Simulation summary

- MnP-type MoAs (Pnma), +2% biaxial strain in the (001) plane: r²SCAN maximum distance from Mo to its first-shell neighbors 2.686 Å, ε⊥ (normal to the (001) plane) -1.730 %